r²SCAN run on tetragonal Hf₂TiSb (I4̄) finished: volume = 21.1 Å3/atom